First-principles data

Crystal & Space group & Case & Theory & Volume [Å³ per atom] \\
\hline
lutetium silver oxide Lu$_3$AgO$_6$ & P$\bar{1}$, no. 2 & - & DFT (r2SCAN) & 12.8 \\
titanium niobium selenide TiNb$_4$Se$_8$ & P6$_3$/mmc, no. 194 & - & r²SCAN+rVV10 & 20.6 \\
copper neptunium iodide CuNpI$_6$ & C2/m, no. 12 & - & r²SCAN+U+rVV10 & 38.5 \\
ordered GeS$_{0.5}$Se$_{0.5}$ & I$\bar{4}$2d, no. 122 & - & r²SCAN+rVV10 & 24.7 \\
ordered Hf$_{0.25}$Ti$_{1.75}$N & Imm2, no. 44 & - & MACE-MPA-0 (machine-learned potential) & 12.8 \\
calcium nickel iridium nitride Ca$_2$NiIrN$_2$ & P4$_2$/mnm, no. 136 & - & DFT (r2SCAN) & 15.6 \\
thorium iron arsenide ThFe$_2$As$_2$ & I4/mmm, no. 139 & treated as non-magnetic & DFT (r2SCAN) & 16.6 \\
Hf2CSe & P63/mmc & - & DFT (r2SCAN) & 15.8 \\